Simulation summary

| compound | symmetry | theory | resistivity–mean free path product along the worst axis [×10⁻¹⁶ Ω m²] |
|---|---|---|---|
| Co2NiSb6 | P-31m | DFT-r2SCAN | 20.3 |